Task: estimate the r2SCAN result for Ti5Al (Cmmm) (-1.6% biaxial strain in the (001) plane).
Answer: distance from titanium to the furthest atom in its first coordination sphere 2.900 Å and strain perpendicular to the (001) plane 1.858 %

Task: estimate the PBEsol result for CdTiO3 (Pna21) (-1.5% biaxial strain in the (010) plane).
Answer: distance from titanium to the furthest atom in its first coordination sphere 2.000 Å and strain perpendicular to the (010) plane 1.245 %